Simulation summary

Calculations on SrCu4Zn4 (No. 87) with r²SCAN yield an energy above the convex hull of 36 meV/atom, an atomisation energy per atom of 2.72 eV/atom, an electronic density of states at the Fermi level N(EF) of 0.35 per eV per atom, a bare linear specific-heat coefficient γb of 7.29 mJ/(mol K²) and a ρ_calc of 6.65 g/cm3.